{"compound": "Ba3Sn2", "space_group": "P43212, No. 96", "method": "HSE", "calculated electronic band gap [eV]": 0.75}
{"compound": "CaYPt", "space_group": "Pnma, No. 62", "method": "r²SCAN", "λ at the reflectance dip [nm]": 410, "reflectance at the dip minimum [%]": 25}
{"compound": "Hf2SnC MAX phase(10-10)", "system": "terminated by Sn (out of Hf2Sn) over 2 Hf (out of Hf2Sn) and 2 C", "method": "r²SCAN", "Sn surface-atom displacement along the outward normal, referenced to the slab center [Å]": 0.06}
{"compound": "La2Ti3O9", "space_group": "P21", "method": "r²SCAN", "V/N [Å³/atom]": 14.1}
{"compound": "GdCoAl4", "space_group": "Pmma, No. 51", "method": "r2SCAN+DMFT at 600 K with a fixed double counting, paramagnetic", "E_g (DMFT, paramagnetic) [eV]": 0.0, "DMFT mass enhancement": 1.09, "DMFT electronic specific heat coefficient per formula unit [mJ/(mol K²)]": 4.6, "largest single-axis instantaneous local moment from dynamical mean-field theory [Bohr magnetons]": 1.28, "largest long-lived local moment of the paramagnet along a single axis from dynamical mean-field theory [Bohr magnetons]": 0.04}
{"compound": "Rb5PTe", "space_group": "P4/mmm, No. 123", "method": "r2SCAN+rVV10 shifted to the HSE06 gap", "static refractive index n(0)": 2.27, "high-frequency dielectric constant": 5.15, "refractive index at 589 nm": 2.55, "optical birefringence (λ → ∞)": 0.014, "optical anisotropy Δn (589 nm)": 0.130, "energy at which direct absorption first reaches 1 per micrometre [eV]": 1.01}
{"compound": "InGa2AlS6", "space_group": "C2/c", "method": "r²SCAN", "closest Ga–S contact distance [Å]": 2.25, "closest Al–S contact distance [Å]": 2.39, "closest In–S contact distance [Å]": 2.57}
{"compound": "Se-S-Ge-As glass (31 at.% S, 23 at.% Ge and 7 at.% As, balance Se)", "method": "r2SCAN+rVV10", "remark": "a learned potential made the glass", "ion-clamped dielectric constant": 5.55, "ε(0)": 7.44}
{"compound": "AgAuS3", "space_group": "P21/c", "method": "r²SCAN", "V/N [Å³/atom]": 22.6}
{"compound": "bilayer PdAsS", "method": "r2SCAN+rVV10", "remark": "this method failed a lab check: work of separation", "W_sep [J m⁻²]": 0.451}
{"compound": "ordered GaP0.6Sb0.4", "space_group": "R3m, No. 160", "system": "[11-20] axis strained uniaxially by +0.8%", "method": "GGA-PBEsol", "lowest zone-center optical phonon frequency (negative if imaginary) [1/cm]": 35.68}
{"compound": "Sc2RhAl3", "space_group": "P63/mmc, No. 194", "method": "r²SCAN", "unscreened plasma energy of the conduction electrons [eV]": 2.19, "lowest unscreened intraband plasma energy over electric-field directions [eV]": 1.64, "lowest plasmon energy [eV]": 16.62, "plasmonic quality factor −ε_1/ε_2 at 633 nm": 0.11, "total solar absorptance of an opaque surface [%]": 43, "luminous transmittance T_lum for a 10 nm thin film [%]": 27}
{"compound": "Cd4TaNbN6", "space_group": "C2, No. 5", "method": "r²SCAN", "remark": "doubtful", "ε(0)": 263.7}
{"compound": "ZrCuGaGe", "space_group": "P4/nmm", "method": "r²SCAN", "average interband dielectric loss factor ε″ over the 800–2500 nm band": 30}
{"compound": "C", "space_group": "Fd-3m, No. 227", "system": "S_C–C_i center", "method": "HSE", "remark": "the host may rearrange around S_C–C_i(-1)", "total magnetic moment in charge state -1 [Bohr magnetons]": 1}
{"compound": "PuCoSb", "space_group": "F-43m, No. 216", "method": "r²SCAN", "ΔH_f [eV atom⁻¹]": -0.56}